Calculated properties

| Crystal | Symmetry | Method | Result |
|---|---|---|---|
| CdTiGeO5 | C2/c | r2SCAN | unit cell volume (32 atoms) 382.1 Å³ |
| SnSi9 | Imm2 | PET-OMAD-S (machine-learned potential) | volume of the unit cell (20 atoms) 424.0 Å³; volume per atom 21.20 Å³ |
| tetragonal HgZnSe2 | I-42d, no. 122 | HSE06 | unit cell volume 417.1 Å³; number of formula units Z 4 |
| orthorhombic GaBPAs | Pmm2, no. 25 | PBEsol | conventional cell volume (4 atoms) 66.41 Å³ |
| monoclinic SnV4O12 | C2, no. 5 | r2SCAN | unit-cell volume 501.8 Å³; number of atoms in the cell 34; volume per atom 14.76 Å³ |
| hexagonal NiTe | - | LAK | unit-cell volume (4 atoms) 77.32 Å³ |
| tetragonal CuScOTe | P4/nmm, no. 129 | MACE-MPA-0 (machine-learned potential) | volume of the unit cell (8 atoms) 138.3 Å³ |
| trigonal Al2PAs | P3m1, no. 156 | PBEsol | cell volume 86.83 Å³; number of formula units Z 1; volume per atom 21.71 Å³ |